Simulation summary

Calculations on antiperovskite Ca₃BiN (space group Pm3̄m) with Boltzmann equation in r2SCAN yield a share of the lattice thermal conductivity that is tunnelling between modes at 300 K by the Boltzmann equation in r2SCAN of 5.35 %, a ratio of the best direction's lattice thermal conductivity to the worst's at 300 K by the Boltzmann equation in r2SCAN of 1.00, a lattice thermal conductivity in its worst direction at 300 K by the Boltzmann equation in r2SCAN of 5.12 W/(m K), a mean width of the phonons, as a share of their frequency, at 300 K by the Boltzmann equation in r2SCAN of 2.07 % and a mean lattice thermal conductivity at 300 K by the Boltzmann equation in r2SCAN of 5.12 W/(m K). With Boltzmann equation in r2SCAN, we obtain for Cu₂InBSe₄ (space group I4̄) a share of the lattice thermal conductivity that is tunnelling between modes at 300 K by the Boltzmann equation in r2SCAN of 4.15 %, a ratio of the best direction's lattice thermal conductivity to the worst's at 300 K by the Boltzmann equation in r2SCAN of 1.03, a lattice thermal conductivity in its worst direction at 300 K by the Boltzmann equation in r2SCAN of 3.23 W/(m K), a mean width of the phonons, as a share of their frequency, at 300 K by the Boltzmann equation in r2SCAN of 3.09 % and a mean lattice thermal conductivity in r2SCAN at 300 K of 3.3 W/(m K). Calculations on BaGeTeO₆ (space group P312) with Boltzmann equation in r2SCAN yield a share of the lattice thermal conductivity that is tunnelling between modes at 300 K by the Boltzmann equation in r2SCAN of 2.17 %, a ratio of the best direction's lattice thermal conductivity to the worst's at 300 K by the Boltzmann equation in r2SCAN of 2.19, a lattice thermal conductivity in its worst direction at 300 K by the Boltzmann equation in r2SCAN of 4.61 W/(m K), a mean width of the phonons, as a share of their frequency, at 300 K by the Boltzmann equation in r2SCAN of 1.11 %, a mean lattice thermal conductivity at 300 K by the Boltzmann equation in r2SCAN of 8.27 W/(m K) and a mean lattice thermal conductivity in r2SCAN at 300 K in grains of 20 nm of 3.73 W/(m K). Calculations on Cu₂CdSnTe₃Se (space group Cm) with Boltzmann equation in r2SCAN yield a share of the lattice thermal conductivity that is tunnelling between modes at 300 K by the Boltzmann equation in r2SCAN of 2.10 %, a ratio of the best direction's lattice thermal conductivity to the worst's at 300 K by the Boltzmann equation in r2SCAN of 1.21, a lattice thermal conductivity in its worst direction at 300 K by the Boltzmann equation in r2SCAN of 3.77 W/(m K), a mean width of the phonons, as a share of their frequency, at 300 K by the Boltzmann equation in r2SCAN of 2.33 % and a mean lattice thermal conductivity in r2SCAN at 300 K of 4.2 W/(m K). Calculations on clinopyroxene magnesium metagermanate (space group C2/c) with Boltzmann equation in r2SCAN+rVV10 yield a share of the lattice thermal conductivity that is tunnelling between modes at 300 K by the Boltzmann equation in r2SCAN of 3.58 %, a ratio of the best direction's lattice thermal conductivity to the worst's at 300 K by the Boltzmann equation in r2SCAN of 1.79, a lattice thermal conductivity in its worst direction at 300 K by the Boltzmann equation in r2SCAN of 10.92 W/(m K), a mean width of the phonons, as a share of their frequency, at 300 K by the Boltzmann equation in r2SCAN of 1.06 % and a mean lattice thermal conductivity at 300 K by the Boltzmann equation in r2SCAN of 14.00 W/(m K). With Boltzmann equation in r2SCAN+rVV10, we obtain for ilmenite magnesium metastannate a share of the lattice thermal conductivity that is tunnelling between modes at 300 K by the Boltzmann equation in r2SCAN of 1.84 %, a ratio of the best direction's lattice thermal conductivity to the worst's at 300 K by the Boltzmann equation in r2SCAN of 1.06, a lattice thermal conductivity in its worst direction at 300 K by the Boltzmann equation in r2SCAN of 14.22 W/(m K), a mean width of the phonons, as a share of their frequency, at 300 K by the Boltzmann equation in r2SCAN of 1.18 %, a mean lattice thermal conductivity at 300 K by the Boltzmann equation in r2SCAN of 14.78 W/(m K) and a mean lattice thermal conductivity in r2SCAN with dispersion forces at 300 K in grains of 20 nm of 4.2 W/(m K). Measurements on MgSnO3 (phase not stated) find a thermal conductivity of 0.0761 W/(cm K) (317.3 K, bulk density 5.18 g/cm3, water absorption 0.26%). Calculations on wurtzite indium phosphide with Boltzmann equation in r2SCAN+rVV10 yield a share of the lattice thermal conductivity that is tunnelling between modes at 300 K by the Boltzmann equation in r2SCAN of 0.08 %, a ratio of the best direction's lattice thermal conductivity to the worst's at 300 K by the Boltzmann equation in r2SCAN of 1.03, a lattice thermal conductivity in its worst direction at 300 K by the Boltzmann equation in r2SCAN of 58.58 W/(m K), a mean width of the phonons, as a share of their frequency, at 300 K by the Boltzmann equation in r2SCAN of 0.26 % and a mean lattice thermal conductivity at 300 K by the Boltzmann equation in r2SCAN of 59.21 W/(m K). Experimentally, InP (cubic, F-43m) has a thermal conductivity of 70 W/(m K). With Boltzmann equation in r2SCAN, we obtain for Pb₃GeO₅ (space group P2₁) a share of the lattice thermal conductivity that is tunnelling between modes at 300 K by the Boltzmann equation in r2SCAN of 33.00 %, a ratio of the best direction's lattice thermal conductivity to the worst's at 300 K by the Boltzmann equation in r2SCAN of 1.24, a lattice thermal conductivity in its worst direction at 300 K by the Boltzmann equation in r2SCAN of 0.81 W/(m K), a mean width of the phonons, as a share of their frequency, in r2SCAN at 300 K of 6.4 % and a mean lattice thermal conductivity in r2SCAN at 300 K of 0.88 W/(m K).